DFT results

the RPA on the bulk modulus (on r2SCAN's orbitals) predicts that tetragonal Zn2CdMg2Te5 in I-4m2 has a random phase approximation (RPA) bulk modulus B of 44.3 GPa.